DFT results

Within r2SCAN meta-GGA, Cu$_2$NZr$_4$ (space group Fd-3m) (remark: the magnetic order is undecided) is found to have a total spin moment per formula unit of 1.06 μB. Within revPBE, CeCoIn$_5$ (space group P4/mmm) is found to have a magnetic moment of 0.8 μB/formula unit. aluminium cyclohexaphosphate (aluminum metaphosphate) was studied in r2SCAN+rVV10, where its total spin moment per formula unit equals 0.00 μB. LiORb (space group P4/nmm) was studied in r2SCAN+rVV10, where its net moment per formula unit equals 0.00 μB. KAs4O6(N3) (space group P6/mmm) was studied in r2SCAN+rVV10, where its magnetic moment per formula unit equals 0.00 μB. Al$_2$CuMn (space group P4/mmm) was studied in r2SCAN meta-GGA (remark: other calculations of this phase find no net moment), where its total spin moment per formula unit equals 2.66 μB. VO2 (space group Cmcm) was studied in PBEsol+SOC (remark: other calculations of this phase find no net moment), where its net magnetic moment equals 1.00 μB per formula unit. NdRhSn$_3$ (space group I4mm) was studied in r2SCAN meta-GGA (remark: 4f moments left out), where its net moment per formula unit equals 0.00 μB. Within PBE+D3(BJ), SSe$_3$V$_2$ (space group P3m1) (remark: another spin order may be lower) is found to have a magnetic moment of 1.56 μB per formula unit. Within r2SCAN meta-GGA, Rh$_6$Si$_4$Yb (space group P-6m2) is found to have a net magnetic moment of 0.00 μB per formula unit. Within r2SCAN+SOC, Ti2FeIr (space group P4/mmm) is found to have a magnetic moment of 0.72 μB per formula unit. Within r2SCAN meta-GGA, MoPdZr$_2$ (space group P4/mmm) is found to have a total magnetic moment per formula unit of 0.00 μB. CrK$_2$O$_6$Re (space group Fm-3m) was studied in HSE06 hybrid DFT, where its net magnetic moment equals 0.00 μB per formula unit. HfS$_8$Sn$_2$V (space group C2/m) was studied in HSE06 hybrid DFT (remark: another spin order may be lower), where its magnetic moment equals 1.00 μB/formula unit. PbGeO3 (space group R-3) was studied in DFT (PBE), where its total magnetic moment equals 0.00 μB/formula unit. GeSi$_3$ (space group P-4m2) was studied in r2SCAN meta-GGA, where its magnetic moment equals 0.00 μB per formula unit. Ag4Mn3O8 (space group P41212) was studied in r2SCAN+U, where its magnetic moment equals 9.0 μB/formula unit. Within BLYP, CeSn$_3$ (space group Pm-3m) (remark: in its own antiferromagnetic order) is found to have a magnetic moment of 0.00 μB/formula unit. Within r2SCAN meta-GGA, Tl$_2$S$_3$ (thallium(III) sulfide) (space group P3m1) is found to have a total magnetic moment per formula unit of 0.00 μB. ClMn$_2$P (space group P4mm) was studied in r2SCAN+rVV10, where its magnetic moment per formula unit equals 0.00 μB. CuF$_5$Sr (space group C2/c) was studied in HSE06 hybrid DFT, where its magnetic moment per formula unit equals 0.00 μB. Within r2SCAN meta-GGA, Co$_6$CuRuTa$_4$ (space group Cm) (remark: another spin order may be lower) is found to have a magnetic moment per formula unit of 8.99 μB. Within DFT (PBEsol), NbO$_4$V (space group I-4m2) (remark: another spin order may be lower) is found to have a total spin moment of 1.83 μB per formula unit. Cr3Si4As2 (space group C222) was studied in DFT-LDA (remark: another spin order may be lower), where its net magnetic moment equals 1.22 μB/formula unit. Within BLYP, Co$_3$Fe (space group Cmmm) (remark: another spin order may be lower) is found to have a total magnetic moment of 7.41 μB/formula unit. Within r2SCAN meta-GGA, HfNi$_2$Si$_3$ (space group I4/mmm) is found to have a magnetic moment of 0.00 μB per formula unit. Within r2SCAN meta-GGA, PtNiV2O6 (space group Pbam) (remark: another spin order may be lower) is found to have a total magnetic moment of 4.25 μB per formula unit. Within r2SCAN meta-GGA, GdYW2Si2C (space group Cm) is found to have a net moment of 0.00 μB/formula unit. KTaS5 (space group P21/c) was studied in r2SCANh, where its magnetic moment equals 0.00 μB per formula unit. Ba2MoN2 (space group P63/m) was studied in r2SCAN meta-GGA (remark: the magnetic order is undecided), where its magnetic moment equals 0.2 μB/formula unit. Within r2SCAN+rVV10, AgCdI$_6$Sc (space group P312) is found to have a total magnetic moment of 0.00 μB/formula unit. Within r2SCAN+rVV10, Rb2Tl2Hf5O12 (space group P-3) is found to have a total magnetic moment per formula unit of 0.00 μB.